Computed values

Crystal	Symmetry	Case	Method	Remark	Result
(114) tetragonal MoB surface	-	-	DFT-PBEsol	-	surface energy 3.32 J m⁻²
KYSe2	#166	-	r2SCAN+rVV10	-	ab-plane effective electron mass 0.48 m₀; electron effective mass along c 0.74 m₀
(100) tetragonal Fe3B surface	#82	Fe termination above B	DFT-r2SCAN	-	m_loc of the uppermost Fe sites 2.60 μB
Y2PtAg3	#25	-	DFT-r2SCAN	-	perceptual lightness L* 81; CIELAB a* 2; CIELAB yellow-blue coordinate b* 16; C*ab 16
glassy Ge9S8Se83	-	-	r2SCAN+rVV10	a learned potential made the glass; this method failed its lab check; its conductivities tend to be low	AF thermal conductivity at 100 K 0.115 W m⁻¹ K⁻¹; AF thermal conductivity at 150 K 0.120 W m⁻¹ K⁻¹; AF thermal conductivity at 200 K 0.122 W m⁻¹ K⁻¹; AF thermal conductivity at 250 K 0.123 W m⁻¹ K⁻¹; AF thermal conductivity at 400 K 0.125 W m⁻¹ K⁻¹; AF thermal conductivity at 500 K 0.125 W m⁻¹ K⁻¹
LiTlCd3Zn7Co2S13	#8	-	DFT-r2SCAN	-	mass density 4.56 g cm⁻³; cohesion energy 3.23 eV/atom
CdBe2Se3	#36	temperature: 300	r2SCAN+rVV10	-	r2SCAN BTE lattice thermal conductivity along c at room temperature 12.10 W m⁻¹ K⁻¹
Ti2VO6	#136	-	r2SCAN+U	-	energy above the convex hull 21 meV per atom; mass density 4.37 g cm⁻³